DFT results

Crystal	Functional	Remark	Phonon entropy Sph (T = 300 K) [k_B per atom]	Vibrational zero-point energy [meV per atom]
amorphous (Lu₂O₃)₀.₂₂₇(HfO₂)₀.₄₁₇(TiO₂)₀.₃₅₆	r2SCAN+rVV10	a learned potential made the glass	2.49	66.7